| formula | symmetry | functional | remark | result |
|---|---|---|---|---|
| HfMoC2 | R-3m | PET-OMat-S (machine-learned potential) | - | unit cell volume (hexagonal axes) 135.8 Å³; number of atoms in the cell 12 |
| KUCuS3 | Cmcm | PBEsol | - | unit cell volume (Z = 4) 544.3 Å³; volume per atom 22.68 Å³ |
| LiInS2 | P3m1 | AM05 | - | unit cell volume (Z = 1) 83.59 Å³ |
| Al2In4As5Sb | Cm | PBEsol | - | unit cell volume 652.4 Å³; number of formula units Z 2 |
| Rh2SrGe2 | I4/mmm | r²SCAN | - | unit cell volume (10 atoms) 190.9 Å³ |
| Pt2Hf2Se7Te | P3m1 | r2SCAN+rVV10 | - | unit cell volume 290.2 Å³; number of formula units Z 1 |
| rock-salt SrTe | Fm-3m | PW91 | - | unit cell volume (Z = 4) 303.3 Å³ |
| Al2Ru4NbTi | P4/mmm | WC | - | unit cell volume (8 atoms) 112.6 Å³; volume per atom 14.08 Å³ |
| SrCaPBr | P4/mmm | WC | - | unit cell volume (4 atoms) 110.9 Å³ |
| SnCuNi2 | P-6m2 | PET-OMat-S (machine-learned potential) | - | unit cell volume 61.29 Å³; number of formula units Z 1; volume per atom 15.32 Å³ |
| HfNbSn | I4/mmm | PET-MAD-S 1.6 (machine-learned potential) | - | unit cell volume 250.7 Å³; number of atoms in the cell 12 |
| Cd4ZnS2Se3 | Imm2 | LDA | - | unit cell volume 499.9 Å³; number of formula units Z 2 |
| Hg8Te7Se | F-43m | r2SCAN+rVV10 | - | unit cell volume (64 atoms) 2177 Å³ |
| AlGaTi | P-6m2 | MS1 | - | unit cell volume 47.34 Å³; number of atoms in the cell 3 |
| Be2Os4Si3 | Amm2 | r²SCAN | - | unit cell volume (36 atoms) 427.7 Å³ |
| WHfCSi | R3m | MACE-MPA-0 (machine-learned potential) | - | unit cell volume (hexagonal axes, Z = 3) 168.5 Å³; volume per atom 14.04 Å³ |
| In2Mg3 | R-3m | PET-OMAD-S (machine-learned potential) | - | unit cell volume (hexagonal axes) 344.4 Å³; number of formula units Z 3; volume per atom 22.96 Å³ |
| PdAg2S | Cmcm | PBEsol | - | unit cell volume 264.2 Å³; number of atoms in the cell 16 |
| Al3ScN4 | P-43m | PBEsol | - | unit cell volume 91.01 Å³; number of formula units Z 1; volume per atom 11.38 Å³ |
| Al2NiDy2Ca2Sr2O11 | C2/m | r²SCAN | - | unit cell volume 482.0 Å³; number of formula units Z 2; volume per atom 12.05 Å³ |
| AuCoCaSi2 | I-4m2 | HSE06 | doubtful | unit cell volume (10 atoms) 175.3 Å³; volume per atom 17.53 Å³ |
| WNiCu2O6 | R3 | PET-OMat-S (machine-learned potential) | - | unit cell volume (hexagonal axes, Z = 3) 322.9 Å³ |
| NaPdAu3C6N6 | P312 | r²SCAN | - | unit cell volume 284.7 Å³; number of formula units Z 1; volume per atom 16.74 Å³ |
| NbK3Se4 | I-43m | r²SCAN | - | unit cell volume 520.2 Å³; number of atoms in the cell 16 |
| Rh2Mg3Sc3 | P-62m | r²SCAN | - | unit cell volume (8 atoms) 158.2 Å³ |
| TaSi2 | Cmcm | OFR2 | - | unit cell volume 178.3 Å³; number of atoms in the cell 12 |
| Ga2Ru4Sc3Hf3 | I4/mmm | PET-OMAD-S (machine-learned potential) | - | unit cell volume 404.1 Å³; number of formula units Z 2; volume per atom 16.84 Å³ |
| Co2Ti2Sc | I4/mmm | r²SCAN | - | unit cell volume 157.8 Å³; number of formula units Z 2; volume per atom 15.78 Å³ |
| Cd4SeS2Te | Pmm2 | LDA | - | unit cell volume 218.1 Å³; number of formula units Z 1 |
| SnPbCdZnRb4 | Cm | PET-MAD-S 1.6 (machine-learned potential) | - | unit cell volume 666.4 Å³; number of atoms in the cell 16 |
| BaSrCu2Ge6 | Amm2 | r²SCAN | - | unit cell volume 411.6 Å³; number of formula units Z 2 |
| Mg2PtZn | P63/mmc | LDA | - | unit cell volume (Z = 2) 135.9 Å³ |